- CsCl-type RuTi: DFT (PBE) unit cell volume 29.26 Å³, number of atoms in the cell 2
- LiAgGa2S4 [I-42m]: PET-OMat-S (machine-learned potential) unit cell volume (Z = 2) 337.6 Å³
- Ni3AgIn2 [I4mm]: DFT (PBE) unit cell volume 197.6 Å³, number of atoms in the cell 12, volume per atom 16.46 Å³
- orthorhombic Ag2PbGeS4 [Fmm2]: DFT (PBEsol) unit cell volume (Z = 4) 743.8 Å³
- trigonal Ba2SrZr2PbO9 [P-3m1]: HSE06 hybrid DFT unit cell volume (Z = 1) 221.8 Å³
- tetragonal YFe4As2 [P42/mnm]: MACE-MPA-0 (machine-learned potential) unit cell volume 200.7 Å³, number of formula units Z 2, volume per atom 14.34 Å³
- MgZnSiO4 [C2/m]: rigid-ion Morse (force field) unit cell volume (28 atoms) 296.1 Å³, volume per atom 10.58 Å³
- tetragonal Hf17Pd17Sn16H4 [I-4]: r2SCAN meta-GGA unit cell volume 2148 Å³, number of formula units Z 2